Calculated properties

## TiC(100) (Fm-3m)/CdTe(100) (F-43m) interface
r2SCAN+rVV10 with HSE06 band edges results
remark: this method failed a lab check: a barrier's change between two metals on one substrate
electron barrier height: 1.00 eV
hole barrier height: 0.29 eV

## orthorhombic Sr$_2$Si, Li replacing Sr, 4c site (0.15, 0.25, 0.58)
r2SCAN with HSE06 band edges results
(0/−) CTL above the VBM: 0.01 eV
(0/−) CTL below the CBM: 0.81 eV